Formula  Symmetry  Functional  Formation energy from the elements [eV per atom]
Ag24Mg7VF48  P-1  r²SCAN  -2.01
KBiO3  Pn-3  r²SCAN  -1.28
CdNpCl6  C2/m  r2SCAN+rVV10  -1.88
Hf4MoCN4  I4mm  GGA-PBEsol  -1.48
Ba8NiAg2  C2/m  r2SCAN+rVV10  -0.04
FeCoZnGe  I-4m2  r²SCAN  0.06
Mg2Al2B6O  R-3m  r²SCAN  -0.64
Ba4RhO2  Cmcm  r2SCAN+rVV10  -1.61